Computed values

With r²SCAN+rVV10, we obtain for HgGeI2 in R3m an ab-plane effective electron mass of 0.25 m₀ and an electron m* (∥ c) of 0.72 m₀.
Calculations on SrAcOsO₆ in P-31c, #163 with DFT-r2SCAN yield a D(EF) with spin-orbit interaction of 0.45 per eV per atom.
Calculations on AgBiVO₅ in P-1, #2 with DFT-r2SCAN yield a highest spin moment in any atom-centred sphere of 0.41 μB.
Calculations on the (101) surface of YPd2Si2 in I4/mmm (ending in half a plane of Y over Pd) with DFT-r2SCAN yield an outward displacement of the outermost Y atoms relative to the slab centre of -0.36 angstrom.
Calculations on In₃Ga₃Sn in R-3, #148 with DFT-r2SCAN (remark: elastically unstable) yield a C15 of 0.0 GPa.
Calculations on K₂CdBiH in P2₁/m, #11 with r²SCAN shifted to the HSE06 gap + spin-orbit coupling yield a refractive index nb at 589 nm of 3.45, a 589 nm refractive index along an indicatrix axis inclined at 35° to a of 2.94 and a refractive index at 17° from [001] at a wavelength of 589 nm of 3.50.
Calculations on C16H10O4S10 in P-1 (at 1 GPa) with MGGAC yield a theoretical E_gap of 0.92 eV.
With DFT-r2SCAN, we obtain for Mn₄Fe₃Al in Immm, #71 a mass of Mg taken up in step 1 relative to initial sample mass of 16.4 %.
Calculations on Ti₃Mn₂Fe in P4/mmm, #123 with DFT-r2SCAN yield a formation energy from the elements of -0.15 eV/atom.
Calculations on BaZnBi2 in I4/mmm with vdW-DF2 yield a density of states N(E) averaged over approximately EF ± 0.2 eV of 0.196 states/eV per atom.
With DFT-r2SCAN, we obtain for a neutral Zn monovacancy in Ca₃Zn₃Te₂O₁₂ in Ia-3d, #230 (Zn-rich) a formation energy E_f of 6.92 eV.
Calculations on hexagonal HoInO₃ with DFT-HSE06 (remark: 4f levels left out) yield a theoretical minimum direct energy gap of 3.79 eV and a theoretical band gap with SOC of 3.53 eV.